Simulation summary

We ran HSE06 on Y2O2Te (I4/mmm) and found that its unit cell volume (Z = 2) is 190.7 Å³.
We ran SCAN+rVV10 on SiS2 (Pna21) and found that its cell volume V is 257.8 Å³ and its number of formula units Z is 4.
We ran r²SCAN on Fe2BaS4 (No. 66) and found that its conventional cell volume (Z = 4) is 696.9 Å³.
We ran PET-OMat-S (machine-learned potential) on Pb12SnSi (No. 160) and found that its cell volume V (hexagonal axes) is 1726 Å³ and its number of formula units Z is 3.
When MgSr3GeP4 (No. 62) is calculated with r²SCAN, the conventional cell volume is 907.6 Å³ and the number of formula units Z is 4.
When Sc2GaAlN4 (P4/mmm) is calculated with r²SCAN, the cell volume V is 82.60 Å³ and the number of formula units Z is 1.
We ran r²SCAN on SnCu2Sr2Ge3 (No. 38) and found that its volume of the conventional unit cell is 350.8 Å³, its number of formula units Z is 2 and its volume per atom is 21.93 Å³.
When In2Ir2Ca (No. 11) is calculated with r²SCAN, the volume of the conventional unit cell (10 atoms) is 221.1 Å³ and the volume per atom is 22.11 Å³.
We ran SevenNet-0 (machine-learned potential) on CaIrO3-type magnesium metagermanate and found that its unit cell volume (20 atoms) is 188.5 Å³.
We ran LDA on galena (PbS) (Fm-3m) and found that its cell volume is 198.8 Å³, its number of atoms in the cell is 8 and its volume per atom is 24.85 Å³.
When Zn5Cd2CuO8 (No. 156) is calculated with GGA-PBEsol, the unit cell volume (16 atoms) is 202.4 Å³.
When ZrSi2CGe2 (No. 44) is calculated with r²SCAN, the conventional cell volume (12 atoms) is 224.6 Å³.
When PbCuF4 (C2/m) is calculated with SevenNet-0 (machine-learned potential), the conventional cell volume is 192.1 Å³, the number of formula units Z is 2 and the volume per atom is 16.01 Å³.
We ran HSEsol on OF2 (Aea2) and found that its cell volume V is 245.6 Å³ and its number of atoms in the cell is 12.
When ZrTaSiGe (Pmmm) is calculated with PET-OMAD-S (machine-learned potential), the conventional cell volume (Z = 2) is 136.3 Å³.
We ran LDA on PbAgCs2Br3Cl3 (No. 42) and found that its cell volume V is 1223 Å³ and its number of formula units Z is 4.
When α-tungsten carbide is calculated with PBE+D3, the unit cell volume is 20.66 Å³ and the number of atoms in the cell is 2.
When Mn3Sb (Pm-3m) is calculated with GGA-PBEsol, the unit-cell volume is 53.10 Å³ and the number of formula units Z is 1.
When InAsTe3 (No. 36) is calculated with rev-vdW-DF2, the unit-cell volume (20 atoms) is 604.4 Å³ and the volume per atom is 30.22 Å³.
When ZrTi4SiN2 (No. 187) is calculated with GGA-PBEsol, the volume of the conventional unit cell is 106.6 Å³ and the number of formula units Z is 1.
We ran optB88-vdW on Fe2LuO4 (No. 166) and found that its cell volume (hexagonal axes) is 255.2 Å³ and its number of formula units Z is 3.
We ran optB88-vdW on AlCuPt2 (No. 123) and found that its unit-cell volume is 57.01 Å³, its number of formula units Z is 1 and its volume per atom is 14.25 Å³.
We ran GGA-PBEsol on Mg2Sr3BaAs4 (No. 8) and found that its cell volume (20 atoms) is 580.0 Å³.
We ran GGA-PBEsol on V6RuPd (Pm-3) and found that its unit cell volume is 105.9 Å³ and its number of formula units Z is 1.
We ran r²SCAN on Sn5Se3Te2 (No. 12) and found that its cell volume is 584.8 Å³, its number of formula units Z is 2 and its volume per atom is 29.24 Å³.
When SnIn2STe2 (No. 156) is calculated with HSE06 (remark: doubtful: it relaxed to a cell whose proportions differ from the given one's by over 8%), the cell volume (6 atoms) is 175.8 Å³.
We ran GGA-PBE on Mg2BaSi2 (No. 139) and found that its volume of the unit cell (10 atoms) is 239.8 Å³ and its volume per atom is 23.98 Å³.
When Ga5As4Sb (Cm) is calculated with MACE-MPA-0 (machine-learned potential), the unit cell volume (20 atoms) is 495.9 Å³ and the volume per atom is 24.80 Å³.
When Cu4ScP2 (No. 166) is calculated with r²SCAN, the volume of the conventional unit cell (hexagonal axes) is 281.2 Å³ and the number of formula units Z is 3.
We ran PBE+D3(BJ) on GaS (R-3m) and found that its volume of the unit cell (hexagonal axes, Z = 6) is 261.4 Å³.
When cubic hafnium oxide is calculated with GGA-PBE, the cell volume is 131.0 Å³ and the number of atoms in the cell is 12.
When InTh (No. 57) is calculated with r²SCAN, the cell volume V (24 atoms) is 708.2 Å³.